{"formula": "Cu2SiS3", "sg": "Cmc21", "case": "interstitial Si", "xc": "hybrid DFT (HSE06)", "transition level above valence band (+2/0) [eV]": 0.52, "transition level below conduction band (+2/0) [eV]": 1.94, "transition level above valence band (0/-1) [eV]": 1.14, "transition level below conduction band (0/-1) [eV]": 1.32, "transition level above valence band (-1/-2) [eV]": 1.61, "transition level below conduction band (-1/-2) [eV]": 0.86}
{"formula": "Cs₂CdFeC₆N₆", "sg": "Fm3̄m", "case": "Fe-57 Moessbauer spectrometry", "xc": "DFT (r2SCAN)", "isomer shift against α-iron (Fe) [mm/s]": -0.19, "quadrupole splitting (Fe) [mm/s]": 0.00}
{"formula": "InYSe₂", "sg": "R3m", "case": "neutral In_Se (3-fold site), cell size N_atoms = 28", "xc": "DD-r2SCANH", "calculated gap between filled and empty levels [eV]": 0.000}
{"formula": "ZnCuSiPSe₂", "sg": "I4̄2d", "case": "light: 638, lifetime: 1, gap: HSE06, bands: semilocal", "xc": "AMSET (on r2SCAN's bands)", "mobility of electrons in the cell [cm²/(V s)]": 611.6, "mobility of holes in the cell [cm²/(V s)]": 84.7}
{"formula": "Cu₃AsSe₄", "sg": "P4̄3m", "case": "P = 0.5 GPa", "xc": "DFT (r2SCAN)", "calculated band gap [eV]": 0.0, "experiment": "Cu3AsSe4 (I-42m) at ambient pressure: band gap 0.88 eV (298 K)"}
{"formula": "Pd₅NiV₂", "sg": "I4/mmm", "xc": "PET-OMat-S (machine-learned potential)", "bulk modulus [GPa]": 179}
{"formula": "IrGd₂LiO₆", "sg": "P2₁/c", "xc": "DFT (r2SCAN)", "quadrupole coupling size (Gd) [MHz]": 434, "highest NQR line (Gd) [MHz]": 224}
{"formula": "Ga₂Mg₂CaN₄", "sg": "Cm", "case": "(0 1 0) face, outermost layer Ga2Mg2CaN4, subsurface Ga2Mg2CaN4, from the bulk band edges", "xc": "DFT (r2SCAN)", "surface electron affinity [eV]": 2.6}